{"formula": "TiMnRhGa", "sg": "I-4m2", "xc": "DFT (r2SCAN)", "energy of formation [eV per atom]": -0.6}